First-principles data

Q: What does r²SCAN give for NbO2 in C2/m?
A: The density is 5.108 g/cm3, the average nearest-neighbour interatomic distance is 1.928 Å, the unit cell dimension a is 13.19 Å, the lattice parameter b is 3.869 Å, the c-axis length is 6.841 Å and the β (conventional cell) is 111.5 °.
As measured, NbO2 (I41/a) has a density of 5.9 g/cm³ (single crystal, 293 K).

Q: What does r²SCAN+rVV10 give for amorphous Sn76Ga24 oxide (remark: a learned potential made the glass)?
A: The density is 6.347 g/cm3, the elastic modulus is 133.629 GPa, the mean coordination of the cations is 5.652, the average bond length is 2.035 Å and the per-atom formation energy is -1.791 eV per atom.

Task: estimate the r²SCAN+U+rVV10 result for CaCu2O4 in I41/a.
Answer: density 5.08 g/cm3 and ΔE vs. competing phases -49 meV/atom

Q: What does r²SCAN give for MgBeMo₂N₄ in No. 156?
A: The density is 6.01 g/cm3 and the atomization energy per atom is 5.33 eV per atom.

Task: estimate the r²SCAN result for SrAg₂In₃ in No. 12.
Answer: density 7.14 g/cm3, ΔE vs. competing phases 29 meV/atom, atomization energy per atom 2.77 eV per atom and DOS at the Fermi level 0.33 per eV per atom

Q: What does r²SCAN give for CaScCF in No. 62?
A: The density is 3.04 g/cm3, the ΔE vs. competing phases is 151 meV/atom and the atomization energy per atom is 5.40 eV per atom.

Task: estimate the r²SCAN result for wurtzite magnesium telluride.
Answer: density 3.73 g/cm3, ΔE vs. competing phases -526 meV/atom and atomization energy per atom 3.05 eV per atom
As measured, it has a density of 3.86 g/cm³ (wurtzite, calculated density). As measured, MgTe (phase not stated) has a cohesive energy of 132 kcal/mol (four-coordinate structure).

Task: estimate the r²SCAN result for Ba₅OS₄ in No. 79.
Answer: density 4.45 g/cm3, ΔE vs. competing phases 60 meV/atom and atomization energy per atom 4.92 eV per atom